Calculated properties

Within r2SCAN, BaBi2S6Sn (C2/c, #15) is found to have a unit cell volume of 1230 Å³ and a number of atoms in the cell of 40.
Within LAK, chalcopyrite copper thiogallate is found to have a unit cell volume (Z = 4) of 311.8 Å³.